crystal	symmetry	case	functional	remark	E$_f$ [eV]
lithium tetraiodogallate	I$\bar{4}$, #82	neutral vacancy on the lithium sublattice (VLi), 48 atoms per supercell, pure elements as reference	HSE06	doubtful: it includes the strain energy of another functional's geometry	3.94
Al$_3$B$_2$As$_5$	Cm, #8	neutral vacancy on the arsenic sublattice (VAs) (next to 1 B), 30 atoms per supercell, pure elements as reference	vdW-DF-cx	doubtful: it includes the strain energy of another functional's geometry	3.03